Within optB86b-vdW, hexagonal germanium arsenide (GeAs) (#194) is found to have a net magnetic moment of 0.00 μB per formula unit.
Within vdW-DF-cx, trigonal tellurium disulfide (TeS2) (#164) is found to have a magnetic moment of 0.00 μB/formula unit.